Computed values

Crystal; Symmetry; System; Functional; Result; expt.
Zn3Rh3O8; R-3m; -; r2SCAN; "mean Bader basin volume V_Bader of Zn 10.1 Å^3; mean Bader basin volume V_Bader of Rh 11.3 Å^3; mean Bader basin volume V_Bader of O 11.1 Å^3"; -
FeRu; P-6m2; (10-10) surface; r2SCAN; surface energy σ 2.52 J/m2; -
CoPtCu10; C2/m; at 1.5 GPa; PBEsol; min. optical phonon freq. at Γ (imag. as negative) 98.84 cm-1; -
CuHgSeBr; Pmma; -; r2SCAN+rVV10; bulk modulus K 37 GPa; -
Ba3P4O13; P-1; -; r2SCAN; "E_hull 1 meV per atom; cohesive energy 5.72 eV per atom; theoretical density 4.06 g/cm^3"; Ba3P4O13 (phase not stated): density = 4.1 g/cm³ (Eu-doped)
RbPd(SO4)2; P-1; -; r2SCAN; "E_hull 37 meV per atom; cohesive energy 4.13 eV per atom; theoretical density 3.62 g/cm^3"; -
C3H5N5O3Zn; Cc; -; r2SCAN+rVV10; "G 13.8 GPa; E 36.9 GPa; negative ratio of transverse to axial strain 0.33; theoretical density 2.33 g/cm^3; bulk modulus under hydrostatic loading 32.1 GPa; elastic anisotropy index Aᵁ 2.4"; -
Al3GaS4Te2; Cm; -; r2SCAN; mean bond length at the Al site for 4-fold coordination 2.367 Å; -